First-principles data

Q: What does PET-OMat-S (machine-learned potential) give for AlBP2 (Pmn21)?
A: The conventional cell volume (Z = 2) is 127.2 Å³ and the volume per atom is 15.90 Å³.

Q: What does PET-OMAD-S (machine-learned potential) give for hexagonal ordered Si<sub>0.5</sub>Sn<sub>0.5</sub> (P6<sub>3</sub>mc)?
A: The conventional cell volume (4 atoms) is 107.5 Å³.

Q: What does r2SCAN meta-GGA give for cubic Au<sub>5</sub>Sr (F-43m)?
A: The conventional cell volume is 492.0 Å³, the number of atoms in the cell is 24 and the volume per atom is 20.50 Å³.

Task: estimate the HSE06 hybrid DFT result for Pt4AlGa3 (Im-3m).
Answer: conventional cell volume (16 atoms) 235.5 Å³ and volume per atom 14.72 Å³

Task: estimate the HSE06 hybrid DFT result for orthorhombic Cu<sub>4</sub>CoFeTa<sub>2</sub> (Cmmm).
Answer: conventional cell volume 202.0 Å³ and number of formula units Z 2

Q: What does r2SCAN meta-GGA give for monoclinic OsRu<sub>3</sub>P<sub>2</sub>O<sub>10</sub> (C2/m)?
A: The conventional cell volume is 368.3 Å³ and the number of atoms in the cell is 32.

Task: estimate the DFT (PBEsol) result for LiOsBe3Si (R3m).
Answer: conventional cell volume (hexagonal axes) 178.6 Å³ and number of atoms in the cell 18

Q: What does r2SCAN meta-GGA give for Ca4N2HI (R-3m)?
A: The conventional cell volume (hexagonal axes, Z = 3) is 463.8 Å³.

Q: What does SevenNet-l3i5 (machine-learned potential) give for Ti3Co4 (I4/mmm) (remark: doubtful: it relaxed to a cell whose proportions differ from the given one's by over 8%)?
A: The conventional cell volume is 180.0 Å³ and the number of atoms in the cell is 14.

Q: What does DFT-LDA give for full-Heusler AlFe<sub>2</sub>Ta?
A: The conventional cell volume is 194.5 Å³ and the number of atoms in the cell is 16.

Task: estimate the SevenNet-0 (machine-learned potential) result for Ti2ZrO6 (Immm).
Answer: conventional cell volume (18 atoms) 180.9 Å³ and volume per atom 10.05 Å³

Task: estimate the r2SCAN meta-GGA result for monoclinic Mn<sub>3</sub>VB<sub>4</sub> (Pm).
Answer: conventional cell volume (8 atoms) 68.88 Å³

Q: What does r2SCAN meta-GGA give for TiTaRu3Al3 (Pmm2)?
A: The conventional cell volume is 118.4 Å³ and the number of formula units Z is 1.

Q: What does DFT (PBEsol) give for NaYPb2O6 (P4/mmm)?
A: The conventional cell volume (Z = 1) is 145.4 Å³.

Q: What does HSE06 hybrid DFT give for tetragonal HfCo<sub>2</sub>Ge<sub>2</sub> (I4/mmm)?
A: The conventional cell volume is 140.8 Å³ and the number of formula units Z is 2.

Q: What does WC give for fluorite-type lanthanum dihydride (Fm-3m)?
A: The conventional cell volume is 175.2 Å³, the number of atoms in the cell is 12 and the volume per atom is 14.60 Å³.

Task: estimate the r²SCAN+rVV10 result for orthorhombic Al<sub>2</sub>GaScN<sub>4</sub> (Cmmm).
Answer: conventional cell volume 150.0 Å³ and number of formula units Z 2

Q: What does optB88-vdW give for tetragonal MoNbO<sub>5</sub> (I4mm)?
A: The conventional cell volume (Z = 2) is 259.6 Å³.

Q: What does r2SCAN meta-GGA give for cubic TaLuN<sub>2</sub> (Fm-3m)?
A: The conventional cell volume (Z = 4) is 178.6 Å³.

Q: What does r2SCAN meta-GGA give for tetragonal ordered Sr<sub>0.5</sub>Ca<sub>0.5</sub>MoO<sub>4</sub> (I-4)?
A: The conventional cell volume (24 atoms) is 332.3 Å³.

Q: What does optB88-vdW give for tetragonal Cu<sub>2</sub>Rh<sub>4</sub>HfSi (P4/mmm)?
A: The conventional cell volume (8 atoms) is 111.6 Å³.

Task: estimate the DFT (PBEsol) result for PbMg2SeTe2 (Cm).
Answer: conventional cell volume (Z = 4) 801.6 Å³

Task: estimate the DFT (PBEsol) result for Y2CS (P63/mmc).
Answer: conventional cell volume 148.8 Å³ and number of formula units Z 2

Q: What does HSE06 hybrid DFT give for orthorhombic CdCaBaPAs (Cmc2<sub>1</sub>)?
A: The conventional cell volume is 553.8 Å³ and the number of formula units Z is 4.